Calculated properties

[r2SCAN+rVV10 with HSE06 band edges] P-6m2 MoP(0001) on I41/amd TiO2(112) (remark: this method failed a lab check: a barrier's change between two metals on one substrate): electron barrier = 0.277 eV, hole barrier = 3.31 eV
[Boltzmann equation in r2SCAN+rVV10, with Cu's mass set to 160] CuAlSnS4 (space group Imma), temperature: 300, mass of: Cu, mass: 160.0: share of the lattice thermal conductivity that is tunnelling between modes at 300 K by the Boltzmann equation in r2SCAN, with one element's mass changed = 5.11 %, share of the heat-carrying phonons' scattering that is by four-phonon collisions at 300 K by the Boltzmann equation in r2SCAN, with one element's mass changed = 8.6 %, free path beyond which half of the heat is carried at 300 K by the Boltzmann equation in r2SCAN, with one element's mass changed = 82.8 nm, lattice thermal conductivity along a at 300 K by the Boltzmann equation in r2SCAN, with one element's mass changed = 4.56 W/(m K), lattice thermal conductivity along b at 300 K by the Boltzmann equation in r2SCAN, with one element's mass changed = 4.94 W/(m K), lattice thermal conductivity along c at 300 K by the Boltzmann equation in r2SCAN, with one element's mass changed = 4.66 W/(m K)
[r2SCAN] YSc2MgC (space group P4/mmm): colour CIELAB (L*) = 74, colour CIELAB (a*) = -6, colour CIELAB (b*) = 0.00, colour CIELAB (C*) = 6
[r2SCAN+rVV10 with HSE06 band edges] Rb4Th2(P2Se6)3 (space group P-1), rubidium-site vacancy (V_{Rb}), site 2i at 0.3 0.83 0.65 (remark: further charges may be stable): unpaired electrons (charge 0) = 1, unpaired electrons (charge -1) = 0.00
[r2SCAN+rVV10] BaLa2O4 (space group Fd-3m), (1 0 0) face (remark: may be polar): surface energy = 1.2 J/m²
[r2SCAN+rVV10] Cs2WO(O2)F4 (space group P1): volume = 18 Å³ per atom
[r2SCAN] Ca2Pd5InGe2 (space group P4/mbm): unscreened plasma energy of free electrons = 3.92 eV, least unscreened plasma energy over polarisations = 3.03 eV, lowest plasmon = 10.88 eV, plasmonic quality −ε1/ε2 at 633 nm = 0.69, sunlight absorbed by an opaque piece = 38 %, daylight through a 10 nm film = 40 %
[r2SCAN+rVV10 shifted to the HSE06 gap] Rb2HgI2F2 (space group I4/mmm): refractive index at 589 nm (across c) = 1.83, refractive index at 589 nm (along c) = 2.16